Calculated properties

- PdCu4 [I4/m], +0.75% uniaxial strain along [001]: MACE-MPA-0 (machine-learned potential) (remark: without LO-TO splitting) maximum zone-center phonon frequency (no LO-TO splitting) 206 cm-1
- olivine-type Mg$_{2}$SiS$_{4}$, S-on-Si antisite defect (SSi): r2SCAN with HSE06 band edges number of unpaired electrons in the +2 charge state 0.00, number of unpaired electrons in the 0 charge state 0.00, number of unpaired electrons in the -1 charge state 1, number of unpaired electrons in the -2 charge state 0.00, number of unpaired electrons in the -4 charge state 0.00
- Sr$_{2}$PI [R-3m, no. 166]: HSE06 theoretical direct band gap 2.471 eV, hole conductivity effective mass (directional harmonic mean) 0.780 m_e, isotropic shear modulus μ (Hill approximation) 18.78 GPa, polycrystalline Young's modulus (Hill) 46.64 GPa, elastic stiffness constant C$_{11}$ 62.74 GPa, elastic stiffness constant C$_{12}$ 17.19 GPa
- Ag2MgInF7 [Imma], In and Mg on each other's sites, charge: 0: r2SCAN energy cost of swapping two nearby atoms 0.41 eV
- Co$_{5}$Fe [P-3m1, no. 164]: r2SCAN+SOC μ₀M_spin 2.17 T
- Bi$_{4}$Pd$_{3}$La$_{3}$ [I-43d, no. 220]: r2SCAN+rVV10 G-modulus 23 GPa, E-modulus 61 GPa
- TiCoSi [P-62m], In substituting for Ti, 1 in 9: rev-vdW-DF2 (remark: doubtful: the average over energy may be far from the value at the Fermi level itself, and can even change the other way) mean density of states in a window of roughly ±0.4 eV centred on E$_{F}$ 0.743 states/eV per atom
- Nb$_{3}$ScMg$_{2}$N$_{6}$ [C2/m, no. 12]: r2SCAN bandwidth of hyperbolic dispersion 0.71 eV, mean imaginary part of the interband dielectric function from 800 to 2500 nm 14
- SnCu$_{3}$ [P6$_{3}$/mmc, no. 194]: LDA (VWN) mean density of states in a window of roughly ±0.4 eV centred on E$_{F}$ 0.281 states/eV per atom
- AlAu$_{2}$La [Pnma, no. 62]: r2SCAN mean Bader effective charge Q$_{B}$ of La 1.59 e, mean Bader effective charge Q$_{B}$ of Au -1.50 e, mean Bader effective charge Q$_{B}$ of Al 1.42 e
- V$_{2}$NaO$_{4}$ [Pmmn, no. 59]: r2SCAN+U E above hull 35 meV atom⁻¹, density 3.76 g/cc
- amorphous HfAl2O5, interstitial Ag: HSE06 (remark: this method failed its lab check; a learned potential made the glass) standard deviation over sites of the +2/+1 transition level above the valence band edge 0.37 eV, standard deviation over sites of the +1/0 transition level above the valence band edge 0.21 eV, standard deviation over sites of the 0/-1 transition level above the valence band edge 0.24 eV, standard deviation over sites of the +1/-1 transition level above the valence band edge 0.21 eV